DFT results

Calculations on Ca2Au6Zn3 in R-3c with r2SCAN yield an avg. Bader vol. (Ca) of 14.0 Å^3, an avg. Bader vol. (Au) of 24.6 Å^3 and an avg. Bader vol. (Zn) of 13.2 Å^3.

With r2SCAN+rVV10, we obtain for non-crystalline Si–La–B–O–N (24.3 at.% Si, 9.7 at.% La, 6.5 at.% B, 32.7 at.% O and 26.8 at.% N) (remark: a learned potential made the glass) a harmonic vibrational heat capacity per unit mass at 500 K of 0.662 kJ/(kg K) and a harmonic vibrational heat capacity per unit mass at 600 K of 0.703 kJ/(kg K).

Calculations on Zr3Ru5Si2 in P4/mbm with r2SCAN yield a ρλ product along the least favorable axis of 92.6 ×10⁻¹⁶ Ω m².

Calculations on the (100) surface plane of SrCaSn in Pnma (Sr-terminated, with Ca beneath, from the bulk band edges) with r2SCAN yield a surface ionization energy of 2.31 eV.

Calculations on the W_S defect in tungsten disulfide in P-6m2 (site 2h at 1/3 2/3 0.08, in the growth that favours it most) with r2SCAN+rVV10 with HSE06 band edges yield a defect formation energy of the +1 charge state for EF at the valence band edge of 4.23 eV, a defect formation energy of the 0 charge state for EF at the valence band edge of 5.03 eV and a defect formation energy of the -1 charge state for EF at the valence band edge of 6.80 eV.

Calculations on Ca2Pt6BP in Pmmn with r2SCAN yield an optical reflectivity R at 450 nm of 45 %, an optical reflectivity R at 550 nm of 51 %, an optical reflectivity R at 633 nm of 53 % and an optical reflectivity R at 650 nm of 54 %.

Calculations on Fe7Si4O16 in P21/c with r2SCAN+U shifted to the HSE06 gap yield a long-wavelength limit of the optical refractive index n∞ of 1.91, an ε∞ of 3.63, an index of refraction n for 589 nm light of 1.95, an optical birefringence (λ → ∞) of 0.020, an optical birefringence at 589 nm of 0.051 and an energy at which direct absorption first reaches 1 per micrometre of 2.04 eV.

Calculations on Pr5As2O10Cl in C2/m with r2SCAN yield an ε(0) of 20.9.

Calculations on Ag2SiTe3 in Cc with HSE06+SOC yield a thermopower S (undoped, T = 600 K) of -385 μV/K and a thermopower S (undoped, T = 900 K) of -197 μV/K.

With r2SCAN+rVV10, we obtain for AsP3 in Pm a ΔEf of 0.04 eV/atom.

With HSE06, we obtain for CsV2MoO8 in P-1 a calculated Eg^dir of 1.40 eV.

With r2SCAN+rVV10 with HSE06 band edges, we obtain for MoSeS on Mo0.5W0.5S2 (remark: this method failed a lab check: barrier for holes) a band offset VBM(Mo0.5W0.5S2) − VBM(MoSeS) of 0.232 eV.

Calculations on Ge2BiIn3Te8 in Pm with r2SCAN+rVV10 yield a cell volume per atom of 30.7 Å3/atom.

With r2SCAN+SOC, we obtain for MoFe3Pt4 in Pmma a magnetic anisotropy energy density of 1.02 MJ/m³, a magnetocrystalline anisotropy energy of 0.24 meV per magnetic atom, a magnetic anisotropy field HK of 2.6 T, a dimensionless magnetic hardness (κ) of 1.17, a theoretical maximum energy product of 186 kJ/m³ and a spin contribution to the magnetization of 0.97 T.

With HSE06, we obtain for NiFeSe2 in P-4m2 a calculated Eg^dir of 1.03 eV.

Calculations on crystalline Ta3HfC4 on top of amorphous alumina, with 2 interfacial O atoms per nm² with r2SCAN with HSE06 band edges (remark: a learned potential made the glass; doubtful) yield a Schottky barrier Φp of 3.42 eV.